Simulation summary

formula & space group & system & lab value & functional & remark & result \\
\hline
chalcopyrite BeGeAs$_2$ & - & - & - & DFT-r2SCAN & signs depend on the cell's orientation & piezoelectric matrix element d$_{14}$ (strain-charge form) -2.0 pC/N; piezoelectric matrix element d$_{36}$ (strain-charge form) -2.1 pC/N \\
beta-GaSe & - & Br-on-Se substitution (Br$_{\mathrm{Se}}$), at the chemical potential limit most favorable to the defect & - & r²SCAN+rVV10 with HSE06 band edges & - & defect formation energy ΔH$_D$,q (q = +1, E$_F$ = E$_V$) 0.13 eV; defect formation energy ΔH$_D$,q (q = 0, E$_F$ = E$_V$) 1.37 eV; defect formation energy ΔH$_D$,q (q = -1, E$_F$ = E$_V$) 2.69 eV \\
TaRhSn & F-43m & - & - & DFT-r2SCAN & - & mean phonon frequency ⟨ω⟩ for Ta atoms 136 cm⁻¹; mean phonon frequency ⟨ω⟩ for Rh atoms 190 cm⁻¹; mean phonon frequency ⟨ω⟩ for Sn atoms 159 cm⁻¹ \\
Pt1 Ru1 & P$\bar{3}$m1 & - & - & RPA@r²SCAN & - & formation energy per atom -0.02 eV/atom \\
HfIr$_3$(111) on a Ta$_2$O$_5$(100) substrate & - & - & - & r²SCAN+rVV10 & - & closest atomic contact across the interface 2.05 Å; interface dipole barrier -0.48 eV \\
Au3 Rb1 Si1 & R3m & - & - & DFT-HSE06 & - & lowest zone-centre optic mode frequency (negative when imaginary) 42.97 cm⁻¹ \\
Ti3CuZn2 & P4/mmm & - & - & PET-OMat-S (machine-learned potential) & doubtful: the cell is unstable against strain in DFT & Hill-averaged shear modulus G$_H$ 32.59 GPa; modulus of elasticity (Hill average) 88.94 GPa; C$_{11}$ 118.5 GPa; C$_{12}$ 107.8 GPa; C$_{13}$ 97.37 GPa; C$_{33}$ 144.7 GPa \\
Ge5 Si1 W3 & C2 & - & - & PET-MAD-S 1.6 (machine-learned potential) & - & lowest zone-centre optic mode frequency (negative when imaginary) 119.6 cm⁻¹ \\
C$_3$H$_{11}$AlOSi & C2/c & - & - & DFT-HSE06 & - & calculated minimum direct energy gap 6.62 eV; calculated energy gap including spin-orbit interaction 6.61 eV \\
Bi1 O2 S3 Sb1 Sr2 & P$\bar{1}$ & P$\bar{1}$ ordering, 80% unlike pairs & - & DFT-PBEsol & doubtful: it relaxed to a cell whose proportions differ from the given one's by over 8% & average volume per atom 21.7 A^3/atom \\
Ba1 Mg1 N3 Ta1 & Cmcm & - & - & DFT-r2SCAN & elastically unstable & C11 328 GPa; C12 51.7 GPa; C13 36.1 GPa; C22 217 GPa; C23 64.9 GPa; C33 370 GPa \\
InAl3AsSb3 & Pm & - & - & DFT-HSE06 & - & calculated band gap 0.85 eV \\
Cr2 O8 Pb1 Tl2 & R$\bar{3}$m & holes & - & r²SCAN+SOC & - & (S²σ/τ)_max at room temperature 22 ×10¹⁰ W/(m K² s); (S²σ/τ)_max at T = 600 K 31 ×10¹⁰ W/(m K² s); (S²σ/τ)_max at T = 900 K 36 ×10¹⁰ W/(m K² s) \\
F-43m GaAs(100) on I4/mmm K2MgH4(001) & - & - & - & r²SCAN+rVV10 with HSE06 band edges & - & VBM of GaAs relative to K$_2$MgH$_4$ 2.52 eV; CBM of GaAs relative to K$_2$MgH$_4$ -0.779 eV \\
C10H14B2CdCl4N2O4 & P-1 & - & - & r²SCAN+rVV10 & - & average QTAIM atomic volume of Cl 30.4 Å³ \\
B20 PtAl & P2$_1$3 & - & formation enthalpy -47.95 kcal/mol (298 K) & rev-vdW-DF2 & - & formation energy per atom -1.05 eV/atom \\